Simulation summary

RPBE run on rock salt EuTe finished: TO phonon frequency at Γ = 97.7 1/cm; vs experimental value: zone-centre TO phonon 111.7 cm⁻¹ (2 K, IR measurements)
BLYP run on delafossite GaCuO₂ (No. 166) (remark: the highest polar mode's) finished: TO phonon frequency at Γ = 561 1/cm
LAK run on rock salt RbCl finished: TO phonon frequency at Γ = 132 1/cm; vs experimental value: zone-centre TO phonon 119 cm⁻¹ (far-infrared spectroscopy)
PBE+D3 run on orthorhombic K₃SbS₄ (remark: the highest polar mode's) finished: TO phonon frequency at Γ = 362 1/cm
RPBE run on chalcostibite CuSbS₂ (No. 62) (remark: the highest polar mode's) finished: TO phonon frequency at Γ = 311 1/cm